Formula & Symmetry & Method & Magnetic moment [μB per formula unit] \\
\hline
InN2Zr4 & Cmcm, orthorhombic & r2SCAN & 0.00 \\